Compound	Space group	Method	Result
Sr₂CdI₆	P-31m	r2SCAN+D3(BJ)	cell volume V 386.1 Å³; number of formula units Z 1
SmRh2	Fd-3m	r2SCANh	conventional cell volume (Z = 8) 427.2 Å³; volume per atom 17.80 Å³
CrFe₆Al₃	P2₁/m	DFT-r2SCAN	cell volume (20 atoms) 249.4 Å³
Mg₄In₃Cd	P4/mmm	DFT-r2SCAN	conventional cell volume (Z = 1) 177.8 Å³; volume per atom 22.23 Å³